DFT (r2SCAN) predicts that Hf₂ZnAl₅ (Pbam) has a permittivity at 633 nm (ε1) of 5.5 and a permittivity at 633 nm (ε2) of 15.

DFT (r2SCAN) predicts that W₃Al₂GeSi₃ (C2) has a permittivity at 633 nm (ε1) of 20 and a permittivity at 633 nm (ε2) of 15.

DFT (r2SCAN) gives Mn₄AuGaC₂ (P6̄m2) a permittivity at 633 nm (ε1) of 1.6 and a permittivity at 633 nm (ε2) of 25.

DFT (r2SCAN) gives La2HgC2 (C2/c) a permittivity at 633 nm (ε1) of -5.1 and a permittivity at 633 nm (ε2) of 11.

DFT (r2SCAN) predicts that C14 Laves phase NbFe₂ (P6₃/mmc) has a permittivity at 633 nm (ε1) of 1.9 and a permittivity at 633 nm (ε2) of 34.

DFT (r2SCAN) predicts that Sc₂AgGa₃ (P3m1) has a permittivity at 633 nm (ε1) of 6.8 and a permittivity at 633 nm (ε2) of 25.

r²SCAN+rVV10 gives Sr₂LaIn₂Sb₄ (C2/m) a permittivity at 633 nm (ε1) of 11 and a permittivity at 633 nm (ε2) of 12.

DFT (r2SCAN) gives Mg₃Zr (Pm3̄m) a permittivity at 633 nm (ε1) of 0.07 and a permittivity at 633 nm (ε2) of 14.

DFT (r2SCAN) predicts that CaZn2Ga (Amm2) has a permittivity at 633 nm (ε1) of -9.2 and a permittivity at 633 nm (ε2) of 23.

DFT (r2SCAN) gives Mg2TaIr3 (Cmmm) a permittivity at 633 nm (ε1) of 4.8 and a permittivity at 633 nm (ε2) of 20.

DFT (r2SCAN) predicts that MgIr₄Sn₆ (I4̄2m) has a permittivity at 633 nm (ε1) of 14 and a permittivity at 633 nm (ε2) of 11.

DFT (r2SCAN) gives Ca₃Au₂ (P4/mbm) a permittivity at 633 nm (ε1) of -11 and a permittivity at 633 nm (ε2) of 9.9.

DFT (r2SCAN) gives Ni₅Cu₆Zn (Cmmm) a permittivity at 633 nm (ε1) of -9.7 and a permittivity at 633 nm (ε2) of 18.

DFT (r2SCAN) predicts that Ca3Mg2Zn2 (C2/m) has a permittivity at 633 nm (ε1) of -14 and a permittivity at 633 nm (ε2) of 7.1.

DFT (r2SCAN) predicts that BaMgCuSn₂ (I4̄m2) has a permittivity at 633 nm (ε1) of 6.2 and a permittivity at 633 nm (ε2) of 15.

DFT (r2SCAN) predicts that Hf₆NiAs₂ (P6̄2m) has a permittivity at 633 nm (ε1) of -1.6 and a permittivity at 633 nm (ε2) of 24.

DFT (r2SCAN) gives Y₂MgHf (P4/mmm) a permittivity at 633 nm (ε1) of -2.5 and a permittivity at 633 nm (ε2) of 19.

DFT (r2SCAN) predicts that CoPd₈ (I4/mmm) has a permittivity at 633 nm (ε1) of -17 and a permittivity at 633 nm (ε2) of 22.

DFT (r2SCAN) gives CaRu₂Sb₃ (Cmcm) a permittivity at 633 nm (ε1) of 8.0 and a permittivity at 633 nm (ε2) of 17.

DFT (r2SCAN) gives LaSc₂MgAu₄ (R3̄m) a permittivity at 633 nm (ε1) of -9.8 and a permittivity at 633 nm (ε2) of 9.1.

r²SCAN+rVV10 predicts that Ba₂SnBi₄ (I4/mmm) has a permittivity at 633 nm (ε1) of -13 and a permittivity at 633 nm (ε2) of 11.

DFT (r2SCAN) gives Er2Ni12P7 (P-6) a permittivity at 633 nm (ε1) of -0.10 and a permittivity at 633 nm (ε2) of 14.

DFT (r2SCAN) gives NbMo₂B₄ (Immm) a permittivity at 633 nm (ε1) of -15 and a permittivity at 633 nm (ε2) of 21.

DFT (r2SCAN) gives DyAu₃Al₇ (R3̄c) a permittivity at 633 nm (ε1) of 7.8 and a permittivity at 633 nm (ε2) of 33.